tetragonal SrHfO3, Va_{Sr} by r²SCAN with HSE06 band edges (remark: The perfect crystal gains by a distortion that a defect or a carrier set off in another calculation, so it is probably unstable at 0 K, and these numbers are for the undistorted form) → emission width at 300 K (electron capture at charge -1) 0.68 eV
fergusonite LaNbO4 (No. 15), N_{O}, 8f (0.24, 0.47, 0.18) by r²SCAN with HSE06 band edges → emission width at 300 K (electron capture at charge 0) 0.66 eV